[DFT-r2SCAN] Mn3Ir (P63/mmc, hexagonal): shear modulus = 56 GPa
[DFT-r2SCAN] BaPtIn2Ge (I4mm, tetragonal): shear modulus = 30.1 GPa, E = 78.4 GPa, negative ratio of transverse to axial strain = 0.30, density = 8.43 g/cm3, hydrostatic bulk modulus = 65.5 GPa, A^U = 0.10
[r2SCAN+rVV10] CaPb2S3 (Immm, orthorhombic): shear modulus = 34 GPa, E = 85 GPa
[r2SCAN+rVV10] BaSb2S4 (Cmcm, orthorhombic): shear modulus = 25.5 GPa, E = 67.1 GPa, negative ratio of transverse to axial strain = 0.32, density = 4.70 g/cm3, hydrostatic bulk modulus = 61.0 GPa, A^U = 1.1
[r2SCAN+rVV10] Ca6NiSb2 (P-62m, hexagonal): shear modulus = 24.5 GPa, E = 60.7 GPa, negative ratio of transverse to axial strain = 0.24, density = 3.41 g/cm3, hydrostatic bulk modulus = 38.7 GPa, A^U = 0.10
[r2SCAN+rVV10] BaSrCa2Sb2O (I4mm, tetragonal): shear modulus = 31.2 GPa, E = 76.4 GPa, negative ratio of transverse to axial strain = 0.23, density = 4.65 g/cm3, hydrostatic bulk modulus = 45.8 GPa, A^U = 0.48
[DFT-r2SCAN] TiFeNiIr (Pmmm, orthorhombic): shear modulus = 94.1 GPa, E = 246 GPa, negative ratio of transverse to axial strain = 0.31, density = 11.4 g/cm3, hydrostatic bulk modulus = 210 GPa, A^U = 0.73
[DFT-r2SCAN] ScCo6Zn6 (Immm, orthorhombic): shear modulus = 56.8 GPa, E = 149 GPa, negative ratio of transverse to axial strain = 0.31, density = 7.68 g/cm3, hydrostatic bulk modulus = 133 GPa, A^U = 1.8
[DFT-r2SCAN] Mg3Cu2Zn (P4/mmm, tetragonal): shear modulus = 35.8 GPa, E = 91.7 GPa, negative ratio of transverse to axial strain = 0.28, density = 4.63 g/cm3, hydrostatic bulk modulus = 69.7 GPa, A^U = 4.0
[DFT-r2SCAN] TaMnCo2 (Fm-3m, cubic): shear modulus = 102 GPa, E = 263 GPa
[DFT-r2SCAN] Ag9BS6 (P1, triclinic): shear modulus = 14.5 GPa, E = 40.1 GPa, negative ratio of transverse to axial strain = 0.38, density = 6.51 g/cm3, hydrostatic bulk modulus = 56.4 GPa, A^U = 0.27
[DFT-r2SCAN] LaY2Ni4Ga2 (C2/m, monoclinic): shear modulus = 33.1 GPa, E = 89.2 GPa, negative ratio of transverse to axial strain = 0.35, density = 6.97 g/cm3, hydrostatic bulk modulus = 97.9 GPa, A^U = 1.2
[DFT-r2SCAN] Ti6GeTe2 (P-62m, hexagonal): shear modulus = 42.4 GPa, E = 114 GPa, negative ratio of transverse to axial strain = 0.34, density = 6.31 g/cm3, hydrostatic bulk modulus = 119 GPa, A^U = 0.49
[DFT-r2SCAN] HfZrBiP (P-6m2, hexagonal): shear modulus = 68.5 GPa, E = 172 GPa, negative ratio of transverse to axial strain = 0.25, density = 9.78 g/cm3, hydrostatic bulk modulus = 116 GPa, A^U = 0.60
[DFT-r2SCAN] Pr2MgIrO6 (P21/c): shear modulus = 65.1 GPa, E = 173 GPa, negative ratio of transverse to axial strain = 0.33, density = 8.02 g/cm3, hydrostatic bulk modulus = 167 GPa, A^U = 0.99
[DFT-PBEsol] Li2PdH4 (I4/mmm, tetragonal): shear modulus = 38 GPa, E = 95 GPa